DFT results

Q: What does r2SCAN+U give for CuCo3P4O16 (No. 6) (at 300 kelvin)?
A: The median mean free path of heat-carrying phonons is 17 nm, the median group velocity of heat-carrying phonons is 3.0 km/s and the median lifetime of heat-carrying phonons is 4.6 ps.

Task: estimate the r²SCAN result for AuNb4C2Sb (No. 187).
Answer: single-crystal elastic constant C11 291 GPa, single-crystal elastic constant C12 87.2 GPa, single-crystal elastic constant C13 161 GPa, single-crystal elastic constant C33 306 GPa and single-crystal elastic constant C44 91.6 GPa

Task: estimate the PBEsol result for a sheet of Hf4Se3Te5 (biaxially strained in plane by -0.75%) (remark: doubtful).
Answer: E_vac − EF 4.77 eV

Q: What does AM05 give for TiZr3Se8 (No. 65) (remark: doubtful: it includes the strain energy of another functional's geometry)?
A: The ΔEf is -1.16 eV per atom.

Task: estimate the optPBE-vdW result for ZnPd4Sc5(110) surface (No. 123) (4.6-Å-thick slab).
Answer: density of states N(E) averaged over approximately EF ± 0.2 eV 0.948 states/eV per atom

Task: estimate the HSE06 result for Be substituting for Co in CoPt3 (Pm-3m) (1 in 8).
Answer: energy of substitution 0.33 eV

Q: What does r²SCAN give for SnZr2GeTe2 (No. 115)?
A: The total DOS at the Fermi energy calculated with SOC is 0.16 per eV per atom.

Task: estimate the r²SCAN result for B2AsBi (No. 160).
Answer: average volume per atom 17.1 Å³/atom

Task: estimate the r2SCAN with HSE06 band edges result for V vacancy in brannerite-type ZnV2O6 (C2/m) (in the growth that favours it most) (remark: further charges may be stable).
Answer: formation energy in the +1 charge state with the Fermi level at the valence band maximum 4.38 eV, formation energy in the 0 charge state with the Fermi level at the valence band maximum 5.60 eV, formation energy in the -1 charge state with the Fermi level at the valence band maximum 7.06 eV, formation energy in the -2 charge state with the Fermi level at the valence band maximum 9.91 eV, formation energy in the -4 charge state with the Fermi level at the valence band maximum 14.62 eV and formation energy in the -5 charge state with the Fermi level at the valence band maximum 16.89 eV

Q: What does r²SCAN give for ScLaB12 (No. 123)?
A: The average QTAIM charge of La is 1.78 e, the average QTAIM charge of Sc is 1.74 e and the average QTAIM charge of B is -0.29 e.

Task: estimate the r²SCAN result for monoclinic Cr3Se4.
Answer: highest lattice vibrational frequency 280 cm^-1, average phonon wavenumber 169 cm^-1, ΘD from the first moment of the phonon DOS 324 K, widest gap in the phonon density of states 0 cm^-1, E_ZPE 31.4 meV atom⁻¹ and gravimetric heat capacity at constant volume (298 K) 0.348 J/(g K)

Q: What does G₀W₀@r2SCAN, with spin-orbit coupling where it matters, at 300 K give for MgSrSi (No. 62)?
A: The m*_DOS (holes, G0W0) is 0.60 m_0.

Q: What does r²SCAN give for Sm3TaO7 (Cmcm) (remark: has imaginary modes; without LO-TO splitting)?
A: The maximum zone-center phonon frequency (no LO-TO splitting) is 853 cm^-1.

Task: estimate the r2SCAN+SOC result for C4H10CdCl4F6N2 (C2/c).
Answer: VB spin splitting 0.00 meV, linear-in-k valence-band spin-splitting parameter 0.00 eV Å, spin splitting of the conduction band 0.00 meV and CB spin-splitting coefficient α 0.00 eV Å

Q: What does r2SCAN+rVV10 give for BiSr2SbSe5 (No. 36)?
A: The n(Bi 6s) per atom summed over filled states is 2.0, the Bi 6s-band center vs. VBM (occupied states) is -11.38 eV, the n(Bi 6p) per atom summed over filled states is 2.3, the n(Sb 5s) per atom summed over filled states is 1.9, the Sb 5s-band center vs. VBM (occupied states) is -9.15 eV and the n(Sb 5p) per atom summed over filled states is 2.5.

Q: What does HSE06 give for Sc2CdCs4Cl12 (No. 166)?
A: The length of lattice vector a is 7.409 Å, the c is 36.95 Å, the ρ is 3.288 g cm⁻³, the average nearest-neighbor distance is 2.747 Å, the shortest bond length from Cs to its first coordination sphere is 3.561 Å and the maximum distance from Cs to its first-shell neighbors is 3.974 Å.

Task: estimate the r2SCAN+D4 result for AuBi4Te3 (No. 166).
Answer: average surface energy of the equilibrium crystal shape 0.37 J/m2, fraction of the Wulff shape covered by the predominant {hkl} family 40 %, flatness of the equilibrium crystal shape 1.73, Wulff shape elongation 1, sphericity (Wulff construction) 0.87 and 5 nm particle formation energy -0.055 eV per atom

Q: What does r2SCAN+rVV10 give for MgBi2Se4 (No. 166)?
A: The single-crystal elastic constant C11 is 89.9 GPa, the single-crystal elastic constant C12 is 29.5 GPa, the single-crystal elastic constant C13 is 20.3 GPa, the single-crystal elastic constant C33 is 42.4 GPa, the single-crystal elastic constant C44 is 18.4 GPa and the single-crystal elastic constant C14 is 6.0 GPa.

Task: estimate the r2SCAN+rVV10 result for ThHTeI (No. 160).
Answer: exfoliation energy per unit area 18.8 meV/Å^2, energy per atom required to isolate a layer from the bulk 70 meV atom⁻¹, ΔV_vac across the monolayer 1.15 eV and monolayer thickness between outermost atomic centers 4.22 Å

Q: What does r²SCAN give for Hg2Cs2Br2ICl3 (No. 6)?
A: The average volume per atom is 40.9 Å³/atom.

Q: What does r²SCAN give for Ca3Ge5 (No. 63)?
A: The ε″ (interband, 0.5 eV) is 30, the ε″ (interband, 0.75 eV) is 31, the ε″ (interband, 1 eV) is 23, the ε″ (interband, 1.25 eV) is 19, the ε″ (interband, 1.5 eV) is 19 and the ε″ (interband, 2 eV) is 19.

Task: estimate the r2SCAN+rVV10 result for AuSiTe (No. 12).
Answer: single-crystal elastic constant C46 5.5 GPa

Q: What does r2SCAN and r2SCAN+rVV10 give for BaSnS2 (P21/c)?
A: The high-frequency dielectric constant is 6.47, the ionic dielectric constant is 8.73, the refractive index (RI) is 2.54, the double refraction is 0.114, the sub-bandgap reflectance is 0.190 and the electronic part of the polarisability (αel) is 17.8 Å³ per formula unit.

Task: estimate the TPSS result for Ni2Pd3Fe3 (No. 47).
Answer: density of states N(E) averaged over approximately EF ± 0.2 eV 0.667 states/eV per atom, spin polarisation near the Fermi level -59.09 % and largest on-site spin moment 3.120 μB

Task: estimate the r2SCAN+rVV10 shifted to the HSE06 gap result for CoFr2S2 (No. 72).
Answer: lowest photon energy with direct absorption coefficient α_dir ≥ 1 μm⁻¹ 3.13 eV, calculated absorption onset relative to the band gap 0.01 eV, lowest photon energy with direct absorption coefficient α_dir ≥ 10 μm⁻¹ 3.19 eV, α_direct at λ = 589 nm 0.00 per μm and ideal solar cell efficiency for a 0.5 μm thick absorber with direct absorption only 3.2 %

Q: What does r2SCAN+SOC give for CuLiGeF6 (No. 163)?
A: The VB spin splitting is 0.00 meV, the linear-in-k valence-band spin-splitting parameter is 0.00 eV Å, the spin splitting of the conduction band is 0.00 meV and the CB spin-splitting coefficient α is 0.00 eV Å.

Q: What does r2SCAN+rVV10 give for an Er(0001)/ScN(100) stack?
A: The d_min (film–substrate) is 2.30 Å and the interface dipole potential step ΔV is 0.18 eV.

Task: estimate the PBEsol result for half-Heusler TiPtSn (F-43m).
Answer: ΔEf -0.86 eV per atom

Q: What does r²SCAN give for Hf on the Ga site (4-fold site) in Ga2Ca2O5 (No. 46) (1/8 substitution) (remark: doubtful)?
A: The energy of substitution is -1.27 eV.

Q: What does PBEsol give for RhNaRb2I4Br2 (No. 12) (remark: doubtful)?
A: The mh* (harmonic average over directions) is 2.175 m_0.

Q: What does r²SCAN give for ZnSc2GeO6 (R3)?
A: The minimum Ge–O interatomic distance is 1.86 Å, the minimum Zn–O interatomic distance is 1.98 Å and the minimum Sc–O interatomic distance is 2.06 Å.

Q: What does r2SCAN with the coupling to phonons give for Ru2Sc2La2KAs2O5 (No. 139)?
A: The γ (r2SCAN) is 4.87 mJ/(mol K²).